First-principles data

Q: What does r2SCAN meta-GGA give for Ru2IrNiSi8 (R3m)?
A: The volume of the unit cell (hexagonal axes, Z = 3) is 521.3 Å³.

Q: What does DFT (PBEsol) give for KNa2As (Immm)?
A: The volume of the unit cell (8 atoms) is 196.9 Å³.

Task: estimate the rev-vdW-DF2 result for HfTe2I2 (P-1).
Answer: volume of the unit cell (Z = 2) 346.4 Å³ and volume per atom 34.64 Å³

Task: estimate the revPBE result for carborundum (P6_3/mmc).
Answer: volume of the unit cell (Z = 2) 34.58 Å³

Task: estimate the r2SCAN meta-GGA result for CsCaIrH6 (F-43m).
Answer: volume of the unit cell 519.1 Å³, number of formula units Z 4 and volume per atom 14.42 Å³

Task: estimate the r2SCAN meta-GGA result for Zr3Ti2Bi3 (P63/mcm).
Answer: volume of the unit cell 354.9 Å³ and number of formula units Z 2

Q: What does r²SCANh give for MgInCrO4 (Imma)?
A: The volume of the unit cell (28 atoms) is 321.2 Å³.

Q: What does DFT (PBEsol) give for AuZnIn (F-43m)?
A: The volume of the unit cell (12 atoms) is 246.1 Å³.

Task: estimate the DFT (PBEsol) result for Zr3GeO8 (I-42m).
Answer: volume of the unit cell (Z = 2) 261.0 Å³ and volume per atom 10.88 Å³

Task: estimate the r²SCAN+rVV10 result for K2LiNbS4 (P-1).
Answer: volume of the unit cell (32 atoms) 833.3 Å³

Task: estimate the DFT (PBE) result for SiC3 (Cc).
Answer: volume of the unit cell 119.9 Å³ and number of atoms in the cell 16

Q: What does r2SCAN meta-GGA give for dialuminum tritelluride (Cc)?
A: The volume of the unit cell (20 atoms) is 655.2 Å³.